Calculated properties

Ga4 Mg1 Rh5 (space group P4/mmm) by DFT-r2SCAN → volume 13.7 Å³/atom